Calculated properties

* CdCr2SeS3 (space group Imm2, orthorhombic): r2SCAN shifted to the HSE06 gap computed offset of the absorption onset above the band gap 0.47 eV, E_onset (direct absorption, α = 10/μm) 2.54 eV, 589 nm absorption coefficient due to k-conserving transitions 0.60 per μm, limiting efficiency of a 0.5-micrometre-thick solar cell based on the direct absorption spectrum 16.1 %
* CaFe4(PO4)4 (space group P1, triclinic): r2SCAN+U shifted to the HSE06 gap computed offset of the absorption onset above the band gap 0.22 eV, E_onset (direct absorption, α = 10/μm) 4.13 eV, 589 nm absorption coefficient due to k-conserving transitions 1.6 per μm, limiting efficiency of a 0.5-micrometre-thick solar cell based on the direct absorption spectrum 10.4 %
* BaCuAsS4 (space group I-4, tetragonal): r2SCAN+rVV10 shifted to the HSE06 gap computed offset of the absorption onset above the band gap 0.05 eV, E_onset (direct absorption, α = 10/μm) 2.41 eV, 589 nm absorption coefficient due to k-conserving transitions 0.76 per μm, limiting efficiency of a 0.5-micrometre-thick solar cell based on the direct absorption spectrum 19.3 %
* Sr2GeSe4 (space group P21, monoclinic): r2SCAN+rVV10 shifted to the HSE06 gap computed offset of the absorption onset above the band gap 0.05 eV, E_onset (direct absorption, α = 10/μm) 3.21 eV, 589 nm absorption coefficient due to k-conserving transitions 0.00 per μm, limiting efficiency of a 0.5-micrometre-thick solar cell based on the direct absorption spectrum 9.1 %